Simulation summary

Formula; Symmetry; Functional; Result
Ta2O5; Cmmm; MACE-MPA-0 (machine-learned potential); "conventional cell volume 198.8 Å³; number of formula units Z 2"
tetragonal Cd2F6Hg; No. 139; r²SCAN; conventional cell volume (18 atoms) 241.7 Å³